{"compound": "orthorhombic BiFeO4", "space_group": "Cmmm", "method": "r²SCAN+U", "44 component of the elastic stiffness tensor in Voigt notation [GPa]": 89.5, "55 component of the elastic stiffness tensor in Voigt notation [GPa]": 76.9, "66 component of the elastic stiffness tensor in Voigt notation [GPa]": 35.0}